Calculated properties

HfNi2Si3 [I4/mmm]; r2SCAN; reflectance (450 nm): 47 %; reflectance (550 nm): 52 %; reflectance (633 nm): 52 %; reflectance (650 nm): 52 %
Ge5Si2Sr4 [P2/m]; r2SCAN; reflectance (450 nm): 47 %; reflectance (550 nm): 45 %; reflectance (633 nm): 43 %; reflectance (650 nm): 43 %
In2Mg2Pd3 [R-3m]; r2SCAN; reflectance (450 nm): 47 %; reflectance (550 nm): 69 %; reflectance (633 nm): 77 %; reflectance (650 nm): 78 %
AuMg3Zn [Imma]; r2SCAN; reflectance (450 nm): 74 %; reflectance (550 nm): 72 %; reflectance (633 nm): 70 %; reflectance (650 nm): 71 %
PdPtSi [Pnma]; r2SCAN; reflectance (450 nm): 46 %; reflectance (550 nm): 53 %; reflectance (633 nm): 56 %; reflectance (650 nm): 57 %
HfV2Al4 [I4/mmm]; r2SCAN; reflectance (450 nm): 47 %; reflectance (550 nm): 54 %; reflectance (633 nm): 53 %; reflectance (650 nm): 53 %
Sb3Y [Pmm2]; r2SCAN+rVV10; reflectance (450 nm): 59 %; reflectance (550 nm): 57 %; reflectance (633 nm): 54 %; reflectance (650 nm): 55 %
Sc4RhAgGa2 [R-3m]; r2SCAN; reflectance (450 nm): 38 %; reflectance (550 nm): 41 %; reflectance (633 nm): 42 %; reflectance (650 nm): 42 %
N6Nb4Y [Cmcm]; r2SCAN; reflectance (450 nm): 32 %; reflectance (550 nm): 51 %; reflectance (633 nm): 62 %; reflectance (650 nm): 62 %
LaScNi4Ga2 [P-6m2]; r2SCAN; reflectance (450 nm): 49 %; reflectance (550 nm): 53 %; reflectance (633 nm): 49 %; reflectance (650 nm): 49 %
NbCuAuZn [P4mm]; r2SCAN; reflectance (450 nm): 46 %; reflectance (550 nm): 52 %; reflectance (633 nm): 53 %; reflectance (650 nm): 56 %
Ba3Te2 [R-3m]; r2SCAN+rVV10; reflectance (450 nm): 22 %; reflectance (550 nm): 15 %; reflectance (633 nm): 13 %; reflectance (650 nm): 12 %
Se3Ta10Te [P4mm]; r2SCAN+rVV10; reflectance (450 nm): 42 %; reflectance (550 nm): 49 %; reflectance (633 nm): 52 %; reflectance (650 nm): 53 %
AgAu2Sn4 [C2/m]; r2SCAN; reflectance (450 nm): 76 %; reflectance (550 nm): 76 %; reflectance (633 nm): 75 %; reflectance (650 nm): 75 %
SSiTe2Y4 [P2/m]; r2SCAN+rVV10; reflectance (450 nm): 30 %; reflectance (550 nm): 31 %; reflectance (633 nm): 34 %; reflectance (650 nm): 34 %
Al2CuGa [P4/mmm]; r2SCAN; reflectance (450 nm): 84 %; reflectance (550 nm): 83 %; reflectance (633 nm): 83 %; reflectance (650 nm): 83 %